DFT results

## orthorhombic bismuth metasilicate [Cmc2<sub>1</sub>], Pb-for-Bi substitution (Pb<sub>Bi</sub>), in the growth that favours it most
r2SCAN with HSE06 band edges results
formation energy in the 0 charge state with the Fermi level at the valence band maximum: 1.23 eV
formation energy in the -1 charge state with the Fermi level at the valence band maximum: 2.33 eV

## AlCuP<sub>2</sub>Se<sub>6</sub> [R3], Cl-for-Se substitution (Cl<sub>Se</sub>), site 9b at 0.01 0.35 0.15, in the growth that favours it most
r2SCAN+rVV10 with HSE06 band edges results
formation energy in the +1 charge state with the Fermi level at the valence band maximum: 0.31 eV
formation energy in the -1 charge state with the Fermi level at the valence band maximum: 2.19 eV

## 4M-yttrium selenide fluoride, native Se interstitial (Se<sub>i</sub>), in the growth that favours it most
r2SCAN with HSE06 band edges results
formation energy in the +2 charge state with the Fermi level at the valence band maximum: 0.74 eV
formation energy in the 0 charge state with the Fermi level at the valence band maximum: 1.03 eV
formation energy in the -2 charge state with the Fermi level at the valence band maximum: 4.94 eV

## Ca<sub>4</sub>SrO<sub>5</sub> [C2/m], N-for-O substitution (N<sub>O</sub>), site 2c at 0 0 0.5, in the growth that favours it most
r2SCAN with HSE06 band edges results
formation energy in the +2 charge state with the Fermi level at the valence band maximum: -0.34 eV
formation energy in the +1 charge state with the Fermi level at the valence band maximum: 0.07 eV
formation energy in the 0 charge state with the Fermi level at the valence band maximum: 1.19 eV
formation energy in the -1 charge state with the Fermi level at the valence band maximum: 3.60 eV

## C16H12N2O8 [P-1], S on O's site, site 2i at 0.25 0.5 0.7, in equilibrium with the phases into which the crystal would decompose
r2SCAN+rVV10 with HSE06 band edges results
formation energy in the +1 charge state with the Fermi level at the valence band maximum: -0.32 eV
formation energy in the 0 charge state with the Fermi level at the valence band maximum: -0.04 eV
formation energy in the -1 charge state with the Fermi level at the valence band maximum: 3.33 eV

## half-Heusler NiScSb [F-43m], O-for-Sb substitution (O<sub>Sb</sub>), in the growth that favours it most
r2SCAN with HSE06 band edges results
formation energy in the +1 charge state with the Fermi level at the valence band maximum: 5.37 eV
formation energy in the 0 charge state with the Fermi level at the valence band maximum: 5.22 eV
formation energy in the -1 charge state with the Fermi level at the valence band maximum: 5.36 eV

## V<sub>2</sub>O<sub>9</sub>Se<sub>2</sub> [P2<sub>1</sub>/c], C-for-O substitution (C<sub>O</sub>), site 4e at 0.06 0.54 0.84, in the growth that favours it most
r2SCAN+rVV10 with HSE06 band edges results
remark: further charges may be stable
formation energy in the +4 charge state with the Fermi level at the valence band maximum: -2.41 eV
formation energy in the +2 charge state with the Fermi level at the valence band maximum: 1.49 eV
formation energy in the +1 charge state with the Fermi level at the valence band maximum: 3.69 eV
formation energy in the 0 charge state with the Fermi level at the valence band maximum: 6.58 eV

## MgGeN2 [Cm], Li on Mg's site, site 2a at 0.25 0 0.75, in equilibrium with the phases into which the crystal would decompose
r2SCAN with HSE06 band edges results
remark: further charges may be stable
formation energy in the 0 charge state with the Fermi level at the valence band maximum: 2.01 eV
formation energy in the -1 charge state with the Fermi level at the valence band maximum: 2.83 eV

## heidornite (Na<sub>2</sub>Ca<sub>3</sub>B<sub>5</sub>O<sub>18</sub>S<sub>2</sub>H<sub>2</sub>Cl), vacancy on the Na sublattice (V<sub>Na</sub>), in the growth that favours it most
r2SCAN with HSE06 band edges results
remark: further charges may be stable
formation energy in the 0 charge state with the Fermi level at the valence band maximum: 1.60 eV
formation energy in the -1 charge state with the Fermi level at the valence band maximum: 3.56 eV

## hexagonal GST225 [P-3m1], vacancy on the Sb sublattice (V<sub>Sb</sub>), in the growth that favours it most
r2SCAN+rVV10 with HSE06 band edges results
formation energy in the 0 charge state with the Fermi level at the valence band maximum: -0.01 eV
formation energy in the -1 charge state with the Fermi level at the valence band maximum: -0.01 eV
formation energy in the -2 charge state with the Fermi level at the valence band maximum: 0.00 eV
formation energy in the -3 charge state with the Fermi level at the valence band maximum: 0.01 eV

## zirconium(IV) oxide [P4<sub>2</sub>/nmc], Ca-for-Zr substitution (Ca<sub>Zr</sub>), in the growth that favours it most
r2SCAN with HSE06 band edges results
remark: further charges may be stable
formation energy in the 0 charge state with the Fermi level at the valence band maximum: 3.46 eV
formation energy in the -2 charge state with the Fermi level at the valence band maximum: 6.04 eV

## γ-tungstia, native O interstitial (O<sub>i</sub>), in the growth that favours it most
r2SCAN with HSE06 band edges results
remark: further charges may be stable
formation energy in the +2 charge state with the Fermi level at the valence band maximum: -0.43 eV
formation energy in the +1 charge state with the Fermi level at the valence band maximum: 1.23 eV
formation energy in the 0 charge state with the Fermi level at the valence band maximum: 2.82 eV
formation energy in the -1 charge state with the Fermi level at the valence band maximum: 5.86 eV
formation energy in the -2 charge state with the Fermi level at the valence band maximum: 7.99 eV

## wurtzite-derived Mg<sub>2</sub>SbN<sub>3</sub>, Sb on the N site (Sb<sub>N</sub>), site 8b at 0.16 0.17 0.39, in equilibrium with the phases into which the crystal would decompose
r2SCAN with HSE06 band edges results
remark: further charges may be stable
formation energy in the +3 charge state with the Fermi level at the valence band maximum: 0.86 eV
formation energy in the +2 charge state with the Fermi level at the valence band maximum: 1.66 eV
formation energy in the +1 charge state with the Fermi level at the valence band maximum: 2.89 eV
formation energy in the 0 charge state with the Fermi level at the valence band maximum: 4.46 eV
formation energy in the -1 charge state with the Fermi level at the valence band maximum: 7.85 eV
formation energy in the -2 charge state with the Fermi level at the valence band maximum: 10.56 eV

## InGaN2 [Pmc21], Mg on In's site, in equilibrium with the phases into which the crystal would decompose
r2SCAN with HSE06 band edges results
formation energy in the 0 charge state with the Fermi level at the valence band maximum: 1.71 eV
formation energy in the -1 charge state with the Fermi level at the valence band maximum: 1.76 eV

## LiSi<sub>2</sub>N<sub>3</sub> [Cmc2<sub>1</sub>], Fe-for-Li substitution (Fe<sub>Li</sub>), in the growth that favours it most
r2SCAN with HSE06 band edges results
formation energy in the +3 charge state with the Fermi level at the valence band maximum: -2.31 eV
formation energy in the +2 charge state with the Fermi level at the valence band maximum: -2.60 eV
formation energy in the +1 charge state with the Fermi level at the valence band maximum: -1.49 eV
formation energy in the 0 charge state with the Fermi level at the valence band maximum: 2.29 eV
formation energy in the -1 charge state with the Fermi level at the valence band maximum: 7.14 eV
formation energy in the -2 charge state with the Fermi level at the valence band maximum: 12.86 eV

## TaCuRb<sub>2</sub>Se<sub>4</sub> [Fddd], vacancy on the Rb sublattice (V<sub>Rb</sub>), in the growth that favours it most
r2SCAN+rVV10 with HSE06 band edges results
remark: further charges may be stable
formation energy in the 0 charge state with the Fermi level at the valence band maximum: 0.98 eV
formation energy in the -1 charge state with the Fermi level at the valence band maximum: 1.62 eV

## La<sub>2</sub>SiO<sub>4</sub>Se [Pbcm], Zr-for-La substitution (Zr<sub>La</sub>), site 4d at 0.38 0.54 0.25, in the growth that favours it most
r2SCAN with HSE06 band edges results
formation energy in the +1 charge state with the Fermi level at the valence band maximum: 0.22 eV
formation energy in the 0 charge state with the Fermi level at the valence band maximum: 2.23 eV
formation energy in the -1 charge state with the Fermi level at the valence band maximum: 4.90 eV
formation energy in the -2 charge state with the Fermi level at the valence band maximum: 8.03 eV
formation energy in the -3 charge state with the Fermi level at the valence band maximum: 11.41 eV

## magnesium monoxide [Fm-3m], S-for-O substitution (S<sub>O</sub>), in the growth that favours it most
r2SCAN with HSE06 band edges results
remark: further charges may be stable
formation energy in the +1 charge state with the Fermi level at the valence band maximum: 1.68 eV
formation energy in the 0 charge state with the Fermi level at the valence band maximum: 2.85 eV

## Ga<sub>3</sub>ZnON<sub>3</sub> [P1], H in an interstitial position (H<sub>i</sub>), in the growth that favours it most
r2SCAN with HSE06 band edges results
formation energy in the +1 charge state with the Fermi level at the valence band maximum: -0.35 eV
formation energy in the 0 charge state with the Fermi level at the valence band maximum: 2.24 eV
formation energy in the -1 charge state with the Fermi level at the valence band maximum: 5.07 eV

## CdAg<sub>2</sub>SiSe<sub>4</sub> [I-42m], Cd on the Ag site (Cd<sub>Ag</sub>), in the growth that favours it most
r2SCAN+rVV10 with HSE06 band edges results
formation energy in the +1 charge state with the Fermi level at the valence band maximum: -0.43 eV
formation energy in the 0 charge state with the Fermi level at the valence band maximum: 0.95 eV

## NaYPO<sub>4</sub>F [C2/m], Mg-for-Y substitution (Mg<sub>Y</sub>), in the growth that favours it most
r2SCAN with HSE06 band edges results
remark: further charges may be stable
formation energy in the 0 charge state with the Fermi level at the valence band maximum: 2.26 eV
formation energy in the -1 charge state with the Fermi level at the valence band maximum: 4.11 eV

## marcasite-type iron diselenide [Pnnm], N-for-Se substitution (N<sub>Se</sub>), in the growth that favours it most
r2SCAN with HSE06 band edges results
remark: further charges may be stable
formation energy in the +1 charge state with the Fermi level at the valence band maximum: 3.57 eV
formation energy in the 0 charge state with the Fermi level at the valence band maximum: 4.24 eV
formation energy in the -1 charge state with the Fermi level at the valence band maximum: 5.18 eV

## defect chalcopyrite CdAl2Te4 [I-4], Cd vacancy, in the growth that favours it most
r2SCAN+rVV10 with HSE06 band edges results
formation energy in the +2 charge state with the Fermi level at the valence band maximum: 1.61 eV
formation energy in the -1 charge state with the Fermi level at the valence band maximum: 2.03 eV
formation energy in the -2 charge state with the Fermi level at the valence band maximum: 3.09 eV

## chernovite-(Y) (yttrium orthoarsenate), Mg-for-Y substitution (Mg<sub>Y</sub>), in the growth that favours it most
r2SCAN with HSE06 band edges results
remark: further charges may be stable
formation energy in the 0 charge state with the Fermi level at the valence band maximum: 2.54 eV
formation energy in the -1 charge state with the Fermi level at the valence band maximum: 4.04 eV